Calculated properties

C6H8BaO10S2 (space group P-1) by r2SCAN+rVV10 => mh* along a 5.4 m_0, mh* along c 19 m_0
Cu2MnTiS4 (space group I-42m) by r2SCAN => E(VB) − E(VB−1) in the spin channel of the valence-band maximum 0.00 eV
NSc2Sn2Y2 (space group I4/mmm) by r2SCAN => resistivity × MFP, worst axis 49.7 ×10⁻¹⁶ Ω m², current spin polarization 70 %
B2NiPt3 (space group C2/m), (001)-oriented surface, PtB termination above Ni by r2SCAN => directionally averaged tensile surface stress 1.7 N/m